{"formula": "YSc2Al2N5", "sg": "Imm2", "xc": "r²SCAN+rVV10+SOC", "unit-cell volume [Å³]": 218.4, "number of formula units Z": 2}
{"formula": "Ba7Mg26P7 (barium magnesium phosphide)", "sg": "No. 123", "xc": "r²SCAN", "cell volume V [Å³]": 1077, "number of atoms in the cell": 40, "volume per atom [Å³]": 26.93}
{"formula": "NaTlPdF6 (sodium thallium palladium fluoride)", "sg": "No. 146", "xc": "r²SCAN", "unit-cell volume (hexagonal axes, 27 atoms) [Å³]": 420.7, "volume per atom [Å³]": 15.58}
{"formula": "Cu2Mg2PAs", "sg": "No. 187", "xc": "LDA", "unit cell volume [Å³]": 93.28, "number of atoms in the cell": 6, "volume per atom [Å³]": 15.55}
{"formula": "KBr", "sg": "Pm-3m", "xc": "PET-MAD-S 1.6 (machine-learned potential)", "unit-cell volume [Å³]": 63.28, "number of formula units Z": 1, "volume per atom [Å³]": 31.64}
{"formula": "AgInSnSe4 (silver indium tin selenide)", "sg": "No. 82", "xc": "r²SCAN+rVV10", "volume of the conventional unit cell [Å³]": 397.5, "number of atoms in the cell": 14}
{"formula": "KMgBiI6 (potassium magnesium bismuth iodide)", "sg": "No. 149", "xc": "PET-OMAD-S (machine-learned potential)", "unit-cell volume [Å³]": 384.0, "number of formula units Z": 1}
{"formula": "YCoZnAl2", "sg": "I4mm", "xc": "MACE-MPA-0 (machine-learned potential)", "remark": "doubtful: it relaxed to a cell whose proportions differ from the given one's by over 8%", "volume of the unit cell [Å³]": 174.8, "number of formula units Z": 2}
{"formula": "Cu-Ag-Zn compound CuAg2Zn3", "sg": "No. 123", "xc": "r²SCAN", "unit-cell volume [Å³]": 87.06, "number of atoms in the cell": 6}
{"formula": "AlBiO3", "sg": "P-3m1", "xc": "r²SCAN", "unit cell volume (Z = 2) [Å³]": 124.1}
{"formula": "GdEuO2 (gadolinium europium oxide)", "sg": "No. 160", "xc": "PBE", "conventional cell volume (hexagonal axes, Z = 3) [Å³]": 239.5}
{"formula": "La-Pd-Sn compound LaPd6Sn4", "sg": "No. 187", "xc": "PBEsol", "unit cell volume [Å³]": 209.7, "number of atoms in the cell": 11}
{"formula": "Cd7S4Se3", "sg": "No. 160", "xc": "LDA", "volume of the unit cell (hexagonal axes) [Å³]": 1080, "number of formula units Z": 3, "volume per atom [Å³]": 25.72}
{"formula": "Mn-Ni compound MnNi5", "sg": "No. 65", "xc": "r²SCAN", "unit-cell volume (12 atoms) [Å³]": 131.5}
{"formula": "NaGaF4", "sg": "I-4m2", "xc": "revPBE", "unit-cell volume (12 atoms) [Å³]": 179.7, "volume per atom [Å³]": 14.98}
{"formula": "Na2CdSnSe4 (sodium cadmium tin selenide)", "sg": "No. 82", "xc": "r²SCAN", "unit cell volume [Å³]": 488.9, "number of atoms in the cell": 16}